Calculated properties

At the r2SCAN+rVV10 level, Pm-3m NiAl(110) on P4/nmm BiOBr(001) shows a shortest interatomic distance across the interface of 3.28 Å and an interfacial dipole of 0.0681 eV.

At the r2SCAN+rVV10 shifted to the HSE06 gap level, KIO2Cl2 (Cmcm) shows a na(589 nm) of 2.19, a refractive index along the b axis at 589 nm of 1.66 and a n (E ∥ c, λ = 589 nm) of 1.81.

At the HSE06 level, AgMgBr₄ (silver magnesium bromide) (P1̄) shows a theoretical minimum direct band gap of 1.19 eV.

At the HSE06 level, the Pd-Zn compound Pd₇Zn (Fm3̄m) shows a lowest optical-branch frequency at the BZ center (negative for an imaginary mode) of 82.09 cm⁻¹.